Calculated properties

Calculations on K2AuSb [Cmcm] with PET-OMAD-S (machine-learned potential) yield a volume of the conventional unit cell of 522.2 Å³ and a number of atoms in the cell of 16.

With DFT (PBE), we obtain for orthorhombic Ca3La3Tl2N2 [No. 65] a volume of the conventional unit cell (20 atoms) of 515.4 Å³.

With PET-OMAD-S (machine-learned potential), we obtain for BeHg2Cd2Te5 [R3m] a volume of the conventional unit cell (hexagonal axes, 30 atoms) of 958.1 Å³.

With PET-MAD-S 1.6 (machine-learned potential), we obtain for hexagonal KCaCO3F [No. 187] a volume of the conventional unit cell (Z = 1) of 99.58 Å³ and a volume per atom of 14.23 Å³.

Calculations on RbNa2TaSe4 [I-42m] with DFT (r2SCAN) yield a volume of the conventional unit cell of 510.2 Å³, a number of atoms in the cell of 16 and a volume per atom of 31.89 Å³.

With rVV10, we obtain for Pb2SbTe2Se [Pm] a volume of the conventional unit cell of 407.6 Å³ and a number of atoms in the cell of 12.

Calculations on trigonal MgZnO2 [No. 156] with MACE-MPA-0 (machine-learned potential) yield a volume of the conventional unit cell of 49.04 Å³ and a number of atoms in the cell of 4.

Calculations on PmMg12Bi9 [Immm] with DFT (r2SCAN) yield a volume of the conventional unit cell (44 atoms) of 1405 Å³.

Calculations on trigonal CdZnTe2 [No. 156] with DFT (PBE) yield a volume of the conventional unit cell (4 atoms) of 134.8 Å³ and a volume per atom of 33.70 Å³.

Calculations on CdSnGeAsP [I41md] with r2SCAN+rVV10 yield a volume of the conventional unit cell (Z = 4) of 521.2 Å³.

With DFT (PBEsol), we obtain for GaBAl4N6 [Cm] a volume of the conventional unit cell of 235.9 Å³, a number of formula units Z of 2 and a volume per atom of 9.829 Å³.

Calculations on monoclinic OsInO4 [No. 14] with DFT (r2SCAN) (remark: doubtful: the cells may be in different spin or electronic states, so their differences needn't come from the stated change) yield a volume of the conventional unit cell (Z = 2) of 142.1 Å³.

Calculations on Y3AuZn2 [P4/mmm] with HISS yield a volume of the conventional unit cell of 138.4 Å³ and a number of atoms in the cell of 6.

Calculations on double perovskite NaLaMgWO6 [No. 12] with DFT (r2SCAN) yield a volume of the conventional unit cell of 480.4 Å³, a number of atoms in the cell of 40 and a volume per atom of 12.01 Å³.

Calculations on rock-salt yttrium monosulphide with PET-OMat-S (machine-learned potential) yield a volume of the conventional unit cell (Z = 4) of 168.8 Å³.

With DFT (PBEsol), we obtain for orthorhombic Ca7Pd2Au2 [No. 44] a volume of the conventional unit cell (22 atoms) of 589.5 Å³.

Calculations on trigonal Zr2HfCN2 [No. 156] with DFT (PBEsol) yield a volume of the conventional unit cell of 71.82 Å³ and a number of atoms in the cell of 6.

Calculations on double perovskite Cs2NaBiBr6 with PET-MAD-S 1.6+D3(BJ) (machine-learned potential) yield a volume of the conventional unit cell of 1464 Å³ and a number of formula units Z of 4.

With rev-vdW-DF2, we obtain for monoclinic SnPtS2Se2 [No. 6] a volume of the conventional unit cell (Z = 1) of 132.0 Å³ and a volume per atom of 22.00 Å³.

With DFT (r2SCAN), we obtain for Cu2MnTe3 [P21/m] a volume of the conventional unit cell of 295.4 Å³ and a number of formula units Z of 2.

Calculations on trigonal Ti2TaCu3 [No. 156] with DFT (PBEsol) yield a volume of the conventional unit cell of 86.62 Å³ and a number of formula units Z of 1.

Calculations on ScZn3 [P63/mmc] with DFT (PBEsol) yield a volume of the conventional unit cell (Z = 2) of 125.7 Å³ and a volume per atom of 15.72 Å³.

With DFT (PBEsol), we obtain for hexagonal Zr3Bi [No. 194] a volume of the conventional unit cell of 177.8 Å³ and a number of atoms in the cell of 8.

Calculations on monoclinic Zr3TaC2 [No. 6] with OFR2 yield a volume of the conventional unit cell of 96.24 Å³, a number of atoms in the cell of 6 and a volume per atom of 16.04 Å³.

Calculations on hexagonal LaCu2 [No. 191] with DFT (PBE) yield a volume of the conventional unit cell (3 atoms) of 63.96 Å³.

Calculations on Ba2PtZn3 [Fmmm] with DFT (r2SCAN) yield a volume of the conventional unit cell (Z = 8) of 1296 Å³ and a volume per atom of 27.01 Å³.

Calculations on rhombohedral NaNCO [No. 148] with rev-vdW-DF2 yield a volume of the conventional unit cell (hexagonal axes, 72 atoms) of 1285 Å³.

Calculations on rhombohedral LiSnCl3 (lithium trichlorostannate) [No. 161] with DFT (r2SCAN) yield a volume of the conventional unit cell (hexagonal axes, 30 atoms) of 768.6 Å³.

With DFT (r2SCAN), we obtain for tetragonal Ag2ZnF4 [No. 139] a volume of the conventional unit cell (Z = 2) of 192.3 Å³.

Calculations on orthorhombic TaTiSi2 [No. 26] with PET-OMat-S (machine-learned potential) yield a volume of the conventional unit cell (Z = 2) of 120.9 Å³ and a volume per atom of 15.11 Å³.

Calculations on Lu2Si2O7 [C2/m] with rev-vdW-DF2 yield a volume of the conventional unit cell (22 atoms) of 279.5 Å³.

Calculations on monoclinic Tl2ScS2Cl [No. 11] with DFT (r2SCAN) yield a volume of the conventional unit cell of 313.2 Å³ and a number of formula units Z of 2.